DFT results

Ni2ZnGe (space group Fm-3m) was studied in r²SCAN, where its cell volume equals 188.7 Å³ and its number of formula units Z equals 4.

SrCu₂O₂ (space group I4₁/amd, #141) was studied in PBEsol, where its unit cell volume (Z = 4) equals 285.8 Å³.

CaC2-type BaO₂ was studied in r²SCAN+D3, where its unit cell volume (Z = 2) equals 98.46 Å³.

BaSrSTe (space group R3m) was studied in PET-MAD-S 1.6+D3(BJ) (machine-learned potential), where its unit cell volume (hexagonal axes) equals 412.3 Å³ and its number of atoms in the cell equals 12.

BeS (space group P6₃/mmc, #194) was studied in HSE06, where its conventional cell volume equals 48.80 Å³, its number of formula units Z equals 2 and its volume per atom equals 12.20 Å³.

CuAg3Cd2Ge2S2Te6 (space group P1) was studied in HSE06, where its unit cell volume equals 462.5 Å³ and its number of atoms in the cell equals 16.

Within PBEsol, WNi₂Pd₂ (space group Cm, #8) is found to have a volume of the unit cell of 130.0 Å³, a number of formula units Z of 2 and a volume per atom of 13.00 Å³.

Within vdW-DF2, InGaN₂ (space group P4̄m2, #115) is found to have a cell volume of 60.48 Å³ and a number of atoms in the cell of 4.

GePb2Si2C4Sn (space group P1) was studied in PET-MAD-S 1.6 (machine-learned potential), where its unit cell volume equals 162.9 Å³ and its number of formula units Z equals 1.

W₂AlGeSi₂ (space group Aem2, #39) was studied in r²SCAN, where its unit-cell volume equals 341.0 Å³ and its number of formula units Z equals 4.

Within PBEsol, TaW₆ (space group C2/m, #12) is found to have a unit cell volume (Z = 2) of 223.3 Å³.

K2TeSe3 (space group P21/c) was studied in r²SCAN+rVV10, where its cell volume (24 atoms) equals 827.3 Å³.

Within PET-OMat-S (machine-learned potential), SnCu (space group Cmcm, #63) is found to have a volume of the conventional unit cell of 151.2 Å³ and a number of atoms in the cell of 8.

In₂GaPAs₂ (space group Cm, #8) was studied in r²SCAN+D3(BJ), where its unit cell volume equals 303.6 Å³ and its number of atoms in the cell equals 12.

Within HSE06, Ti₃Mo₄ (space group I4/mmm, #139) is found to have a volume of the conventional unit cell (Z = 2) of 222.0 Å³.

Within SG4, Nb2NiBi (space group P21/m) is found to have a cell volume V (8 atoms) of 142.2 Å³ and a volume per atom of 17.78 Å³.